First-principles data

DFT (r2SCAN) gives Pd6PtAu5 (Immm) a Pd 4d partial density of states at the Fermi level per eV per Pd atom of 1.15, a Pt 5d partial density of states at the Fermi level per eV per Pt atom of 1.81 and an Au 5d partial density of states at the Fermi level per eV per Au atom of 0.22.
DFT (r2SCAN) predicts that Ni3Pd (I4/mmm) has a d ln M/d ln V of 0.55 and a bulk modulus −V(∂P/∂V) of 205 GPa.
r2SCAN+rVV10 predicts that Rb6IBr5 (C2/m) has a F_vib including zero-point energy at 50 K of 11 meV atom⁻¹, a F_vib including zero-point energy at 100 K of 0.0 meV atom⁻¹, a F_vib including zero-point energy at 200 K of -38 meV atom⁻¹, a F_vib including zero-point energy at 298 K of -88 meV atom⁻¹, a F_vib including zero-point energy at 600 K of -285 meV atom⁻¹ and a F_vib including zero-point energy at 1000 K of -608 meV atom⁻¹.
r2SCAN+rVV10 predicts that Ni(C2H8N2)(C2O4) (C2/m) has an E_hull of 88 meV atom⁻¹, an atomization energy per atom of 4.60 eV atom⁻¹ and a mass per unit volume of 2.19 g/cc.
hybrid DFT (HSE06) gives the point defect Na_i in melt-quenched amorphous Al–Mg–O (28.6 at.% Al, 14.3 at.% Mg and 57.1 at.% O) (avg. over sites) (remark: this method failed its lab check; a learned potential made the glass; the carrier often lies away from the defect) a charge-state transition level (+/0) referenced to the VBM of 5.08 eV and a charge-state transition level (+/0) under the CBM of 0.10 eV.
DFT (r2SCAN) predicts that HfPt9Zn2 (P4/mmm) has an a-axis length of 3.943 Å and a length of lattice vector c of 11.73 Å.
PBE0 predicts that Y4HfZr3O14 (R-3m) has a calculated energy band gap of 5.27 eV.
DFT (r2SCAN) gives K4BeF6 (Cc) an E_form of -3.13 eV atom⁻¹.
DFT (r2SCAN) gives the 151Eu Mössbauer effect in EuCdPb (P63mc) an isomer shift (IS) at the Eu site relative to EuF3 of -11.0 mm/s, a Mössbauer quadrupole coupling of europium of -0.18 mm/s, a Vzz at the Eu nucleus of -0.143 ×10²¹ V/m² and an asymmetry parameter of the electric field gradient at Eu of 0.00.
DFT (r2SCAN) gives La2RuSi3 (Fmmm) an absorptive part ε2 of the interband dielectric function averaged from 800 to 2500 nm of 29.
DFT (r2SCAN) gives Ba2SrZn (P4mm) a mean atoms-in-molecules (AIM) basin volume for Ba of 52.2 Å^3, a mean atoms-in-molecules (AIM) basin volume for Sr of 34.8 Å^3 and a mean atoms-in-molecules (AIM) basin volume for Zn of 47.0 Å^3.
r2SCAN+U gives Sr3Ni2O5 (Immm) a strongest IR peak position of 535 cm-1, an intensity of the strongest infrared line of 1905 km/mol, a total infrared absorption intensity of 6855 km/mol and a max. polar LO freq. of 670 cm-1.